Compound; Symmetry; Functional; Remark; Result
La7BiTa8O8N16; Fmm2; HSE06 hybrid DFT; -; "volume of the conventional unit cell 2106 Å³; number of formula units Z 4"
TaNbP2; C2; PET-OMAD-S (machine-learned potential); -; "volume of the conventional unit cell 496.2 Å³; number of formula units Z 8; volume per atom 15.51 Å³"
Zr6FeGa2; P-62m; DFT (PBEsol); -; volume of the conventional unit cell (Z = 1) 172.1 Å³
RuIrO4; P21/c; DFT (PBEsol); -; volume of the conventional unit cell (Z = 2) 113.9 Å³
In4GaP3Sb2; R3m; DFT (PBEsol); -; volume of the conventional unit cell (hexagonal axes, 30 atoms) 835.2 Å³
Sc5AsS4; Immm; DFT-LDA; -; volume of the conventional unit cell (Z = 2) 341.2 Å³
CuSe2; P63/mmc; DFT (PBEsol); -; "volume of the conventional unit cell 120.6 Å³; number of formula units Z 2; volume per atom 20.10 Å³"
Hf2SiSe2; R-3m; r2SCAN+rVV10; -; "volume of the conventional unit cell (hexagonal axes) 336.1 Å³; number of formula units Z 3"
SmYO2Br2; Imma; r2SCAN+D3(BJ); -; volume of the conventional unit cell (24 atoms) 487.5 Å³
CsLiMgO2; C2/m; DFT (PBEsol); -; "volume of the conventional unit cell 299.8 Å³; number of formula units Z 4"
Li2MgPb; Fm-3m; DFT (PBE); -; "volume of the conventional unit cell 318.4 Å³; number of atoms in the cell 16; volume per atom 19.90 Å³"
TaZnAl2; I4/mmm; DFT (PBEsol); -; volume of the conventional unit cell (8 atoms) 123.9 Å³
HgPu(PO4)2; C2/m; r2SCAN meta-GGA; -; volume of the conventional unit cell (Z = 2) 375.8 Å³
Na4Sn3F10; C2/c; r2SCAN meta-GGA; -; volume of the conventional unit cell (68 atoms) 1170 Å³
yttrium nickel borocarbide; I4/mmm; HSE06 hybrid DFT; -; volume of the conventional unit cell (12 atoms) 127.7 Å³
LaNiGa; Pnma; r2SCAN meta-GGA; -; volume of the conventional unit cell (Z = 4) 235.0 Å³
RuCoPdSi6; I4mm; DFT (PBEsol); -; volume of the conventional unit cell (18 atoms) 258.6 Å³
Mg2AsH; R-3m; PET-OMat-S (machine-learned potential); -; volume of the conventional unit cell (hexagonal axes, Z = 3) 192.9 Å³
AlIn4P4Sb; P1; HISS; -; "volume of the conventional unit cell 256.8 Å³; number of formula units Z 1; volume per atom 25.68 Å³"
Y10PN; P2/m; HSE06 hybrid DFT; -; "volume of the conventional unit cell (Z = 1) 352.0 Å³; volume per atom 29.33 Å³"
half-Heusler LiAuSb; -; r2SCAN+D3(BJ); -; "volume of the conventional unit cell 253.3 Å³; number of atoms in the cell 12"
Al4N2AsSb; Pmm2; r2SCAN meta-GGA; -; "volume of the conventional unit cell 131.7 Å³; number of formula units Z 1"
NH4Br3; Cm; r2SCAN+rVV10; -; "volume of the conventional unit cell 277.4 Å³; number of formula units Z 2"
Mg2GaAl2; P2/m; PET-MAD-S 1.6 (machine-learned potential); doubtful; "volume of the conventional unit cell 92.41 Å³; number of formula units Z 1"